Simulation summary

BaAu₃Sn₄ in P4/mmm by r2SCAN → absorption cross section per unit volume of a small sphere in water from 400 to 700 nm 16 μm²/μm³, absorption cross section per unit volume of a small sphere in water from 700 to 1350 nm 4.0 μm²/μm³
Sc2AuGa in Fm-3m by r2SCAN → absorption cross section per unit volume of a small sphere in water from 400 to 700 nm 16 μm²/μm³, absorption cross section per unit volume of a small sphere in water from 700 to 1350 nm 9.3 μm²/μm³
Mg₂HfIn in P4/mmm by r2SCAN → absorption cross section per unit volume of a small sphere in water from 400 to 700 nm 16 μm²/μm³, absorption cross section per unit volume of a small sphere in water from 700 to 1350 nm 5.1 μm²/μm³
LaPdAuSn in P6̄m2 by r2SCAN → absorption cross section per unit volume of a small sphere in water from 400 to 700 nm 21 μm²/μm³, absorption cross section per unit volume of a small sphere in water from 700 to 1350 nm 7.9 μm²/μm³
La₂Ag₄Al₅ in Immm by r2SCAN → absorption cross section per unit volume of a small sphere in water from 400 to 700 nm 15 μm²/μm³, absorption cross section per unit volume of a small sphere in water from 700 to 1350 nm 4.9 μm²/μm³
Ba₅Au₆ in Cmmm by r2SCAN → absorption cross section per unit volume of a small sphere in water from 400 to 700 nm 30 μm²/μm³, absorption cross section per unit volume of a small sphere in water from 700 to 1350 nm 9.2 μm²/μm³
IrAuZn in P4/nmm by r2SCAN → absorption cross section per unit volume of a small sphere in water from 400 to 700 nm 14 μm²/μm³, absorption cross section per unit volume of a small sphere in water from 700 to 1350 nm 3.9 μm²/μm³
Ho₃Rh₉Sn₃Si₂ in P6̄2m by r2SCAN → absorption cross section per unit volume of a small sphere in water from 400 to 700 nm 16 μm²/μm³, absorption cross section per unit volume of a small sphere in water from 700 to 1350 nm 4.5 μm²/μm³